Calculated properties

PBEsol gives CoPt₂Cu (R3̄m) a volume of the conventional unit cell (hexagonal axes) of 158.7 Å³, a number of atoms in the cell of 12 and a volume per atom of 13.23 Å³.